DFT results

formula; symmetry; case; functional; remark; result
RbPdHCl₆; #2; -; r2SCAN+rVV10; -; "electron effective mass me* at 6° from c 0.98 m₀; electron mass in a direction 18° away from the perpendicular to the b–c plane 2.4 m₀; electron effective mass at 14° from [11̄0] 6.6 m₀"
ordered Mg₀.₅Zn₀.₅Se; #160; -; GLLB-SC; -; me* 0.16 m₀
RbDyO₂; #166; Cl on the O site; HSE06; 4f levels left out; "(+1/0) level relative to the valence band maximum 5.04 eV; (+1/0) level's depth below the conduction band minimum 0.04 eV"
CaBi₆V₄O₂₀; #2; -; r2SCAN with HSE06 band edges; -; "p-type limit of EF − EV 1.82 eV; EC − EF at the n-type dopability limit 0.83 eV"
Cu₃TaS₃Se; #160; -; PET-MAD-S 1.6 (machine-learned potential); -; "lowest q = 0 optical phonon frequency ν_opt (minus sign if imaginary) 73.08 cm^-1; average κL at 300 K 4.411 W m⁻¹ K⁻¹; lattice thermal conductivity κ⊥ (normal to c) at 300 K 4.250 W m⁻¹ K⁻¹; c-axis lattice thermal conductivity at 300 K 4.731 W m⁻¹ K⁻¹; κl,avg (300 K, no isotope scattering) 4.441 W m⁻¹ K⁻¹"
Sc₄Zr₂Ga₃N₃; #15; -; r2SCAN; -; DOS at EF 0.37 per eV per atom
tetragonal CdSnAs₂(110)/tetragonal AgInSe₂(110); -; -; r2SCAN+rVV10; -; "work of separation (WoS) 1.13 J/m^2; distance between the closest film and substrate atoms 2.54 Å; interfacial dipole -0.30 eV"
Li₂CePaSe₄; #10; -; r2SCAN; -; calculated electronic band gap Eg with SOC included 0.00 eV
Ti2MnNiIr2Ga2; P-4m2; -; r2SCAN; -; "nearest-neighbour Ti–Ir distance 2.60 Å; nearest-neighbour Ti–Ni distance 2.60 Å; nearest-neighbour Ir–Ga distance 2.62 Å; nearest-neighbour Ni–Ga distance 2.62 Å; nearest-neighbour Mn–Ga distance 2.68 Å"
C₂₄H₂₈Nd₂O₂₆; #2; -; r2SCAN+rVV10; -; heat of formation -0.95 eV per atom
CaCoSb₂; #129; at 2 GPa; PBEsol; -; mean atomic volume 21.6 Å^3/atom
Ca₃CrN₃; #63; at 600 K; r2SCAN; -; "a-axis lattice thermal conductivity of a single 100 nm grain 2.9 W m⁻¹ K⁻¹; κL along b in a single 100 nm grain 3.0 W m⁻¹ K⁻¹; lattice contribution to the thermal conductivity along c within one grain of size 100 nm 3.6 W m⁻¹ K⁻¹"
Sc₆Se₅; #12; -; r2SCAN; -; "Sc 3d contribution to N(EF) in states per eV per Sc atom 0.91; Se 4p contribution to N(EF) in states per eV per Se atom 0.049"
amorphous Y49Hf28Ta23 oxide; -; -; r2SCAN+rVV10; a learned potential made the glass; "k_min(300 K) in the Cahill-Pohl model 0.89 W m⁻¹ K⁻¹; high-temperature amorphous limit of thermal conductivity (Cahill–Pohl) 0.99 W m⁻¹ K⁻¹; longitudinal speed of sound 4.89 km s⁻¹; shear wave speed 2.52 km s⁻¹"
Na₂CeNpS₄; #10; -; HSE06; -; calculated Eg^dir 2.09 eV
YCoBC; #129; -; r2SCAN; -; DOS at EF 0.52 per eV per atom
ordered Mg₀.₅Hg₀.₂₅Zn₀.₂₅Se; #82; -; PBEsol; -; K0 52 GPa
Co₂₁NiPt₂; #71; at 3 GPa; r2SCAN; -; "average DOS within approximately ±0.4 eV of the Fermi level 0.867 states/eV per atom; spin polarization near the Fermi level -70.15 %; largest on-site spin moment 1.991 Bohr magnetons"
antifluorite Rh₂As; -; (111)-oriented surface; r2SCAN; -; vacuum work function 4.69 eV
1T-Gd2CCl2; P-3m1; at 600 K; r2SCAN+rVV10; -; "median mean free path of heat carriers 20 nm; median heat-carrier speed 2.3 km s⁻¹; median τph (heat carriers) 6.3 ps"
In₀.₃₁₂₅Ga₀.₆₈₇₅As₀.₆₈₇₅P₀.₃₁₂₅/AlAs₀.₈₇₅P₀.₁₂₅ interface, strained to GaAs (001); -; -; HSE06 with spin–orbit coupling; -; "band offset CBM(AlAs₀.₈₇₅P₀.₁₂₅) − CBM(In₀.₃₁₂₅Ga₀.₆₈₇₅As₀.₆₈₇₅P₀.₃₁₂₅) 0.148 eV; band offset VBM(In₀.₃₁₂₅Ga₀.₆₈₇₅As₀.₆₈₇₅P₀.₃₁₂₅) − VBM(AlAs₀.₈₇₅P₀.₁₂₅) 0.581 eV; calculated energy gap of In₀.₃₁₂₅Ga₀.₆₈₇₅As₀.₆₈₇₅P₀.₃₁₂₅ 1.244 eV; calculated energy gap of AlAs₀.₈₇₅P₀.₁₂₅ 1.974 eV"
Ca3MgRh8; R3m; -; r2SCAN; -; DOS at EF 1.06 per eV per atom
diamond cubic Si; Fd-3m; B on Si's site next to B on Si's site; HSE06; -; "net magnetic moment of the defect with charge 0 0 Bohr magnetons; net magnetic moment of the defect with charge -2 0 Bohr magnetons"
AgCu₂TaS₄; #111; at 600 K; r2SCAN; -; "a-axis lattice thermal conductivity of a single 100 nm grain 1.1 W m⁻¹ K⁻¹; κL along b in a single 100 nm grain 1.1 W m⁻¹ K⁻¹; lattice contribution to the thermal conductivity along c within one grain of size 100 nm 0.76 W m⁻¹ K⁻¹"